Computed values

With r2SCAN meta-GGA, we obtain for rhombohedral K3Ir2H9 [R-3c] a unit-cell volume (hexagonal axes, Z = 6) of 1231 Å³. Calculations on Sn3S4 [P21] with r²SCAN+rVV10 yield a unit cell volume of 388.4 Å³ and a number of formula units Z of 2. Calculations on Sc3IrO6 [R-3] with r2SCAN meta-GGA yield a cell volume V (hexagonal axes, Z = 6) of 703.2 Å³. With GGA-PBEsol, we obtain for orthorhombic Lu3Se2S [Immm] a unit cell volume of 247.4 Å³ and a number of atoms in the cell of 12. Calculations on cubic TlBi [Pm-3m] with r²SCAN+rVV10 yield a cell volume V (Z = 1) of 60.02 Å³. With r²SCAN+rVV10, we obtain for tetragonal Hg4Be3SnTe8 [P-4] a unit cell volume (16 atoms) of 488.8 Å³. With PET-OMAD-S (machine-learned potential), we obtain for monoclinic In4Ga2Al3Sb3As6 [Cm] a cell volume (36 atoms) of 974.8 Å³ and a volume per atom of 27.08 Å³. Calculations on hexagonal niobium monotelluride [P63/mmc] with GGA-PBEsol yield a unit cell volume of 91.01 Å³, a number of atoms in the cell of 4 and a volume per atom of 22.75 Å³. With r2SCAN meta-GGA, we obtain for tetragonal La3Mg2In [P4/mmm] a unit-cell volume of 188.5 Å³ and a number of atoms in the cell of 6. Calculations on orthorhombic Ba2CoMnO6 [Cmc21] with r²SCAN+U yield a unit cell volume (40 atoms) of 505.2 Å³. Calculations on orthorhombic Sr2CdO3 [Immm] with MACE-MPA-0 (machine-learned potential) yield a cell volume of 193.2 Å³ and a number of atoms in the cell of 12. With SevenNet-0+D3(BJ) (machine-learned potential), we obtain for HfZrGeSnO8 [I-4] a cell volume V of 266.3 Å³ and a number of formula units Z of 2. Calculations on ZrNb3O8 [Cm] with SevenNet-l3i5 (machine-learned potential) yield a unit-cell volume (Z = 2) of 347.2 Å³. With PW91, we obtain for In5NSb4 [R3m] a unit cell volume (hexagonal axes, Z = 3) of 981.2 Å³ and a volume per atom of 32.71 Å³. With r2SCAN meta-GGA, we obtain for Sc4AgAuGa2 [R-3m] a cell volume V (hexagonal axes) of 463.9 Å³ and a number of formula units Z of 3. Calculations on orthorhombic TaVO4 [Pmc21] with r2SCAN meta-GGA yield a unit cell volume of 146.5 Å³ and a number of formula units Z of 2. Calculations on K3SbS3 [R3m] with r2SCAN meta-GGA yield a unit cell volume (hexagonal axes) of 643.9 Å³, a number of formula units Z of 3 and a volume per atom of 30.66 Å³. With EAM (force field), we obtain for rhombohedral Co2Cu5 [R-3m] a unit cell volume (hexagonal axes) of 244.3 Å³, a number of atoms in the cell of 21 and a volume per atom of 11.63 Å³. With GGA-PBEsol, we obtain for tetragonal In3Ga2Te5 [I4/mmm] a volume of the unit cell (20 atoms) of 549.3 Å³ and a volume per atom of 27.47 Å³. With r²SCAN+U, we obtain for La16Ni7TiIr8O48 [P-1] a unit cell volume of 994.4 Å³ and a number of atoms in the cell of 80. Calculations on Cu2SiO4 [I41/amd] with r²SCAN+U yield a volume of the unit cell of 287.0 Å³ and a number of formula units Z of 4. Calculations on Hf2TiN4 [P2/c] with r2SCAN meta-GGA yield a cell volume of 174.3 Å³ and a number of formula units Z of 2. Calculations on monoclinic Ti2Nb2C3 [C2/m] with GGA-PBEsol yield a unit-cell volume (Z = 2) of 164.8 Å³ and a volume per atom of 11.77 Å³. With PET-OMat-S (machine-learned potential), we obtain for cubic Mn2CoGe [F-43m] a unit cell volume of 188.2 Å³ and a number of atoms in the cell of 16.